Calculated properties

Al3BSb4 (No. 25) was studied in SevenNet-0 (machine-learned potential), where its unit cell volume equals 212.8 Å³, its number of atoms in the cell equals 8 and its volume per atom equals 26.60 Å³.
Within r2SCAN+rVV10, Li3PmTm2Te6 (No. 12) is found to have a unit cell volume (24 atoms) of 679.4 Å³.
Within r2SCAN+rVV10, Mg(IO3)2 (P3) is found to have a unit cell volume of 125.1 Å³ and a number of formula units Z of 1.
Within r2SCAN+rVV10, TaReO6 (No. 12) is found to have a unit cell volume of 455.0 Å³ and a number of atoms in the cell of 32.
CaSb2Te4 (No. 166) was studied in r2SCAN+rVV10, where its unit cell volume (hexagonal axes) equals 694.0 Å³ and its number of atoms in the cell equals 21.
Within DFT-PBEsol, Au2Ag (No. 63) is found to have a unit cell volume (Z = 4) of 202.4 Å³.
Fe2P-type CoNiP was studied in DFT (r2SCAN), where its unit cell volume equals 94.77 Å³ and its number of formula units Z equals 3.
ScHfFe6 (P-6m2) was studied in DFT (r2SCAN), where its unit cell volume equals 337.2 Å³ and its number of formula units Z equals 3.
Ag3Pt4 (No. 139) was studied in MACE-MPA-0 (machine-learned potential), where its unit cell volume equals 231.3 Å³ and its number of formula units Z equals 2.
Within r2SCAN+rVV10, Ag5In2 (No. 66) is found to have a unit cell volume (Z = 4) of 526.4 Å³.
Within DFT (r2SCAN), molybdenum (No. 166) is found to have a unit cell volume (hexagonal axes) of 143.5 Å³ and a number of atoms in the cell of 9.
Within PET-OMAD-S (machine-learned potential), BC2N (No. 25) is found to have a unit cell volume (Z = 1) of 23.36 Å³.
MgLa2TiO6 (No. 12) was studied in MACE-MPA-0 (machine-learned potential), where its unit cell volume (Z = 2) equals 248.8 Å³.
Within DFT-PBEsol, ScIn2AuO6 (No. 2) is found to have a unit cell volume of 120.6 Å³ and a number of formula units Z of 1.
Within DFT-PBEsol, Sc4MoWO12 (No. 38) is found to have a unit cell volume of 432.3 Å³ and a number of formula units Z of 2.
GaAlBi2 (No. 115) was studied in DFT-PBE, where its unit cell volume equals 133.9 Å³ and its number of formula units Z equals 1.
HfGe2SiO8 (No. 65) was studied in DFT (r2SCAN), where its unit cell volume (24 atoms) equals 232.7 Å³ and its volume per atom equals 9.696 Å³.
MgAg2SnSe4 (No. 12) was studied in DFT-PBE, where its unit cell volume equals 360.1 Å³ and its number of atoms in the cell equals 16.
BaLaNO (Pca21) was studied in hybrid DFT (HSE06), where its unit cell volume (16 atoms) equals 376.0 Å³.
yttrium barium copper oxide (No. 47) was studied in optB86b-vdW, where its unit cell volume equals 172.1 Å³ and its number of atoms in the cell equals 13.
Within DFT (r2SCAN), δ-AuSn (No. 194) is found to have a unit cell volume (Z = 2) of 91.99 Å³.
Pt2GeO6 (No. 58) was studied in DFT (r2SCAN), where its unit cell volume (Z = 2) equals 185.4 Å³.
BeCuAgCl4 (No. 82) was studied in GFN1-xTB (tight binding), where its unit cell volume (Z = 2) equals 334.5 Å³.
Within hybrid DFT (HSE06), Mn2P (I4/mcm) is found to have a unit cell volume (12 atoms) of 124.4 Å³ and a volume per atom of 10.37 Å³.